{"compound": "FeCaSrO4", "space_group": "I4mm", "method": "r2SCAN+U", "site moments (Fe) [μB]": 3.45}
{"compound": "Mn3SbO8", "space_group": "P63mc", "method": "r2SCAN+U", "plasma frequency [eV]": 1.27, "rms Fermi velocity [×10⁵ m/s]": 1.77, "resistivity times mean free path [×10⁻¹⁶ Ω m²]": 56.0, "lowest plasma frequency [eV]": 1.19, "highest plasma frequency [eV]": 1.31, "resistivity times mean free path along best axis [×10⁻¹⁶ Ω m²]": 52.2}
{"compound": "ordered Rb0.5K0.5LiSe", "space_group": "P4mm", "method": "r2SCAN + SOC", "r2SCAN gap with the coupling [eV]": 2.99}
{"compound": "AlCr4V5", "space_group": "P4/mmm", "method": "DFT-r2SCAN", "largest spin moment within a sphere [μB]": 1.70}
{"compound": "Al12Ru4Dy3", "space_group": "P63/mmc", "method": "DFT-r2SCAN", "net moment without 4f moments [μB per formula unit]": 0.73, "magnetisation without 4f moments [T]": 0.027, "spin polarisation at Fermi level percent without 4f moments": 3}
{"compound": "Au3YB2", "space_group": "P6/mmm", "method": "DFT-r2SCAN", "volume [Å³/atom]": 15.5}
{"compound": "Zr2RhPt3Si4", "space_group": "P-4m2", "method": "DFT-r2SCAN", "interband ε2 (3 eV)": 17, "interband ε2 (5 eV)": 8.5}
{"compound": "YAlF6", "space_group": "Fm-3m", "system": "F vacancy", "method": "r2SCAN with HSE06 band edges", "unpaired electrons (charge +1)": 0.00, "unpaired electrons (charge 0)": 1, "unpaired electrons (charge -1)": 0.00}